Simulation summary

Compound & Space group & Functional & Sr 4d contribution to N(E$_F$) in states per eV per Sr atom & Zn 3d contribution to N(E$_F$) in states per eV per Zn atom & Ga 4s contribution to N(E$_F$) in states per eV per Ga atom & Ga 4p contribution to N(E$_F$) in states per eV per Ga atom \\
\hline
Sr$_2$ZnGa$_7$ & P$\bar{4}$m2 & r2SCAN meta-GGA & 0.22 & 0.011 & 0.044 & 0.23 \\